DFT results

r²SCAN gives CaPd3As in Imma a ΔE<sub>hull</sub> of 80 meV/atom, a cohesive energy E<sub>c</sub> of 4.11 eV/atom, a density of states at the Fermi level of 0.30 per eV per atom, a bare Sommerfeld coefficient of 3.55 mJ/(mol K²) and a volumetric mass density of 7.75 g/cm^3.

r²SCAN predicts that CuSn with Al on 2 of 10 Sn sites (remark: it fails the test of stability) has a volume change vs. the unreacted elements of -2.86 %, an enthalpy of formation of -0.0444 eV/atom and an E(compound) − E(competing phases) of 0.059 eV/atom.